{"formula": "ErPuI6", "sg": "R-3", "xc": "r2SCAN+rVV10 shifted to the HSE06 gap", "remark": "4f levels left out", "computed offset of the absorption onset above the band gap [eV]": 0.29, "lowest photon energy with direct absorption coefficient α_dir ≥ 10 μm⁻¹ [eV]": 4.57, "α at 589 nm (direct transitions only) [per μm]": 0.00, "ideal PCE at 0.5 μm absorber thickness (direct transitions only) [%]": 5.1}
{"formula": "CaAg4ZnIn2", "sg": "R-3m", "xc": "DFT (r2SCAN)", "remark": "metallic, and in good metals electrons carry most of the heat", "bulk/shear modulus ratio": 4.73, "longitudinal speed of sound [km/s]": 3.04, "vt [km/s]": 1.23, "Debye velocity [km/s]": 1.40, "Debye temp. [K]": 152, "glass limit of κ_lat [W m-1 K-1]": 0.41}